r2SCAN+U gives cubic Al2Mn3Si3O12 [Ia-3d] a Curie–Weiss temperature of -17 K.
r2SCAN+U gives trigonal SnCrSbO6 [P-31c] a Curie–Weiss temperature of -20 K.
r2SCAN+rVV10 gives orthorhombic RhCs2OCl5 [Cmcm] a Curie–Weiss temperature of -6.5 K.